Simulation summary

Formula  Symmetry  Method  Remark  Result  experiment
Cs5BiO  Immm  r2SCAN+rVV10  -  ΔE<sub>hull</sub> 6 meV atom⁻¹; energy of cohesion 2.14 eV/atom; density 4.93 g cm⁻³; formation energy E<sub>f</sub> calculated with spin–orbit coupling (SOC) -0.810 eV/atom  -
SrSiP<sub>2</sub>O<sub>8</sub>  C2/m  DFT (r2SCAN)  -  ΔE<sub>hull</sub> 0.0 meV atom⁻¹; energy of cohesion 5.81 eV/atom; density 3.62 g cm⁻³  -
Cr3Ti2O12  Pbcn  r2SCAN+U  -  ΔE<sub>hull</sub> 61 meV atom⁻¹; density 2.90 g cm⁻³  -
NbLa<sub>2</sub>O<sub>5</sub>  I4/m  DFT (r2SCAN)  -  ΔE<sub>hull</sub> 96 meV atom⁻¹; energy of cohesion 6.94 eV/atom; density 5.99 g cm⁻³  -
C20H24N4O6  P-1  r2SCAN+rVV10  -  ΔE<sub>hull</sub> 172 meV atom⁻¹; energy of cohesion 4.86 eV/atom; density 1.44 g cm⁻³  -
TlAgAu2F8  I-4  DFT (r2SCAN)  -  ΔE<sub>hull</sub> 57 meV atom⁻¹; energy of cohesion 2.96 eV/atom; density 7.67 g cm⁻³; formation energy E<sub>f</sub> calculated with spin–orbit coupling (SOC) -1.390 eV/atom  -
SrCaSnP<sub>2</sub>O<sub>8</sub>  P2<sub>1</sub>/m  DFT (r2SCAN)  -  ΔE<sub>hull</sub> 34 meV atom⁻¹; energy of cohesion 5.55 eV/atom; density 3.86 g cm⁻³; formation energy E<sub>f</sub> calculated with spin–orbit coupling (SOC) -2.731 eV/atom  -
K2AuP  Cmcm  r2SCAN+rVV10  -  ΔE<sub>hull</sub> 0.0 meV atom⁻¹; energy of cohesion 2.88 eV/atom; density 4.67 g cm⁻³; formation energy E<sub>f</sub> calculated with spin–orbit coupling (SOC) -0.578 eV/atom  -
Ba<sub>8</sub>SbP<sub>3</sub>Br<sub>4</sub>  R-3m  r2SCAN+rVV10  -  ΔE<sub>hull</sub> 20 meV atom⁻¹; energy of cohesion 4.15 eV/atom; density 4.45 g cm⁻³; formation energy E<sub>f</sub> calculated with spin–orbit coupling (SOC) -1.824 eV/atom  -
MoCrGa<sub>2</sub>O<sub>6</sub>  C2/c  r2SCAN+U  -  ΔE<sub>hull</sub> 7 meV atom⁻¹; density 5.65 g cm⁻³  -
ErDyO<sub>2</sub>S  P3m1  DFT (r2SCAN)  4f levels left out  ΔE<sub>hull</sub> 1 meV atom⁻¹; density 8.14 g cm⁻³  -
CsH2I3  P-1  r2SCAN+rVV10  -  ΔE<sub>hull</sub> 47 meV atom⁻¹; energy of cohesion 2.23 eV/atom; density 4.12 g cm⁻³; formation energy E<sub>f</sub> calculated with spin–orbit coupling (SOC) -0.579 eV/atom  -
FeAsO4  Imma  r2SCAN+U  -  ΔE<sub>hull</sub> 13 meV atom⁻¹; density 4.04 g cm⁻³  FeAsO4 (monoclinic, P21/c): density 4.32 g/cm³ (single crystal, specific gravity)
Rb2KNpCl8  P2/m  r2SCAN+rVV10  -  ΔE<sub>hull</sub> 106 meV atom⁻¹; energy of cohesion 3.55 eV/atom; density 3.07 g cm⁻³; formation energy E<sub>f</sub> calculated with spin–orbit coupling (SOC) -2.048 eV/atom  -
Li<sub>5</sub>BSe<sub>4</sub>  Pmmn  DFT (r2SCAN)  -  ΔE<sub>hull</sub> 58 meV atom⁻¹; energy of cohesion 3.49 eV/atom; density 3.16 g cm⁻³  -
PaPbK<sub>2</sub>S<sub>4</sub>  P2/m  r2SCAN+rVV10  -  ΔE<sub>hull</sub> 9 meV atom⁻¹; energy of cohesion 4.53 eV/atom; density 4.85 g cm⁻³; formation energy E<sub>f</sub> calculated with spin–orbit coupling (SOC) -1.486 eV/atom  -
SnPbO<sub>4</sub>  Cmmm  DFT (r2SCAN)  -  ΔE<sub>hull</sub> 17 meV atom⁻¹; energy of cohesion 4.31 eV/atom; density 8.26 g cm⁻³; formation energy E<sub>f</sub> calculated with spin–orbit coupling (SOC) -1.353 eV/atom  -
TiAsO<sub>4</sub>F  C2/c  DFT (r2SCAN)  -  ΔE<sub>hull</sub> 0.0 meV atom⁻¹; energy of cohesion 5.20 eV/atom; density 3.81 g cm⁻³  -
Ag2ReF7  C2/c  DFT (r2SCAN)  -  ΔE<sub>hull</sub> 4 meV atom⁻¹; energy of cohesion 3.86 eV/atom; density 6.36 g cm⁻³; formation energy E<sub>f</sub> calculated with spin–orbit coupling (SOC) -1.906 eV/atom  -
LaNb(PO4)2(SO4)  Cc  DFT (r2SCAN)  -  ΔE<sub>hull</sub> 62 meV atom⁻¹; energy of cohesion 5.71 eV/atom; density 3.19 g cm⁻³  -
C<sub>4</sub>H<sub>4</sub>CaO<sub>6</sub>  C2/c  r2SCAN+rVV10  -  ΔE<sub>hull</sub> 133 meV atom⁻¹; energy of cohesion 5.23 eV/atom; density 2.28 g cm⁻³  -
Na3Yb2CrO6  C2/m  r2SCAN+U  -  ΔE<sub>hull</sub> 42 meV atom⁻¹; density 6.39 g cm⁻³  -
BiAlO3  C2/c  DFT (r2SCAN)  -  ΔE<sub>hull</sub> 67 meV atom⁻¹; energy of cohesion 5.13 eV/atom; density 8.58 g cm⁻³; formation energy E<sub>f</sub> calculated with spin–orbit coupling (SOC) -2.153 eV/atom  BiAlO3 (perovskite, R3c): density 8.201 g/cm³ (from unit-cell volume)
C11H14O4  P21  r2SCAN+rVV10  -  ΔE<sub>hull</sub> 192 meV atom⁻¹; energy of cohesion 4.76 eV/atom; density 1.48 g cm⁻³  -